Computed values

- Sc2Mg2Ru (space group #139): r2SCAN meta-GGA Sc 3d partial density of states at the Fermi level per eV per Sc atom 0.43, Ru 4d partial density of states at the Fermi level per eV per Ru atom 0.31
- TaPt6Al (space group #123): MACE-MPA-0 (machine-learned potential) lowest ω_opt(Γ) (< 0 if imaginary) 81.01 cm-1
- Hf2GeSi (space group #11): r2SCAN meta-GGA number of 5d electrons per hafnium atom in filled states 3.3, centroid of the occupied Hf 5d PDOS (E_F = 0) -2.75 eV, number of 4s electrons per germanium atom in filled states 1.2, centroid of the occupied Ge 4s PDOS (E_F = 0) -9.76 eV, number of 4p electrons per germanium atom in filled states 2.9, centroid of the occupied Ge 4p PDOS (E_F = 0) -3.94 eV
- CaPdScO4 (space group C2/c): r2SCAN meta-GGA maximum spin moment within an atomic sphere 0.44 μB, mean spin-splitting energy over the uppermost 1 eV of the occupied bands 0.043 eV, average spin splitting in the lowest 1 eV of unoccupied states 0.050 eV, energy of the most stable non-altermagnetic spin configuration with respect to the most stable altermagnetic one -3.3 meV per magnetic atom